Simulation summary

compound, space group, method, result
hexagonal HoPtAs, "P63/mmc, #194", r2SCAN meta-GGA, "electrical resistivity due to phonon scattering at 300 K in the direction of highest conductivity, calculated with r²SCAN 38.78 uOhm cm"
hexagonal DyCuSi, "P63/mmc, #194", r2SCAN meta-GGA, "electrical resistivity due to phonon scattering at 300 K in the direction of highest conductivity, calculated with r²SCAN 34.97 uOhm cm; maximum-to-minimum directional resistivity ratio from the r²SCAN functional 3.23; Ziman resistivity ρ_e-ph at T = 77 K (r²SCAN) 6.76 uOhm cm; phonon-limited temperature coefficient of resistivity α (r2SCAN, 300 K) 0.370 % per K; Drude momentum relaxation time at T = 300 K calculated with r²SCAN 12.5 fs; plasma energy ħω_p (r2SCAN) 2.93 eV"
SrPd4Cu5Zn4, I4/mcm, r2SCAN meta-GGA, "electrical resistivity due to phonon scattering at 300 K in the direction of highest conductivity, calculated with r²SCAN 6.99 uOhm cm; maximum-to-minimum directional resistivity ratio from the r²SCAN functional 3.00; Ziman resistivity ρ_e-ph at T = 77 K (r²SCAN) 1.57 uOhm cm; phonon-limited temperature coefficient of resistivity α (r2SCAN, 300 K) 0.355 % per K; Drude momentum relaxation time at T = 300 K calculated with r²SCAN 22.1 fs; plasma energy ħω_p (r2SCAN) 4.97 eV"